Computed values

Task: estimate the r2SCAN+rVV10 result for Hf10NiSnSb4 (space group I422).
Answer: work of adhesion to Mg(0001) (r2SCAN+rVV10) 1.95 J/m2 and Wad/W_coh with Mg(0001) (r²SCAN+rVV10) 1.38